First-principles data

1. Cu4MoW3O14 (space group No. 1): PET-MAD-S 1.6 (machine-learned potential) energy of mixing from Cu2Mo2O7 and Cu2W2O7 in the P-1 structure -1.623 meV/atom